Computed values

## tetragonal Cs₂KCd₂Cl₇ (I4/mmm, no. 139)
r2SCAN+rVV10 results
electron effective mass m*: 0.48 m_e

## monoclinic benzene (C₆H₆), +3% equibiaxial strain in (001), other strain components zero
optB88-vdW results
remark: doubtful
electron effective mass m*: 1.66 m_e

## Rb2AgBi (Cmcm)
DFT (r2SCAN) results
electron effective mass m*: 0.19 m_e

## Ca2SeF2 (I4/mmm)
DFT (r2SCAN) results
electron effective mass m*: 1.20 m_e

## monoclinic Nb₂S₅ (C2/m, no. 12)
DFT (r2SCAN) results
remark: doubtful: it relaxed to a cell whose proportions differ from the given one's by over 8%
electron effective mass m*: 0.65 m_e

## monoclinic Mo₃SSe₄Te (Cm, no. 8)
GFN1-xTB (tight binding) results
remark: doubtful: it relaxed to a cell whose proportions differ from the given one's by over 8%
electron effective mass m*: 1.21 m_e

## triclinic Na₂V(SO₄)F₃ (P1̄, no. 2)
r2SCAN+U results
electron effective mass m*: 38.00 m_e

## tetragonal ordered AlP₀.₂₅As₀.₇₅ (P4̄m2, no. 115)
DFT (r2SCAN) results
electron effective mass m*: 0.31 m_e

## monoclinic AgCNS, +1.5% [100] uniaxial strain
DFT (PBEsol) results
electron effective mass m*: 0.61 m_e

## AgAu2TeSe3Br (Cm)
DFT (PBEsol) results
electron effective mass m*: 0.24 m_e

## Cs4AuHCl2 (P2/m)
r2SCAN+rVV10 results
electron effective mass m*: 0.56 m_e

## orthorhombic Li₂ZrSe₂S (Immm, no. 71)
DFT (r2SCAN) results
electron effective mass m*: 0.49 m_e

## monoclinic ZrSn₂S₄Se₂ (Cm, no. 8), +0.8% [010] uniaxial strain
LAK results
electron effective mass m*: 0.79 m_e

## Rb3HTe2O8 (C2/m)
DFT (r2SCAN) results
electron effective mass m*: 0.63 m_e

## monoclinic Y₃Tl₃S₃TeSe₂ (Cm, no. 8)
DFT (PBEsol) results
remark: doubtful
electron effective mass m*: 1.28 m_e

## C10H18O3 (P-1)
r2SCAN+rVV10 results
electron effective mass m*: 6.20 m_e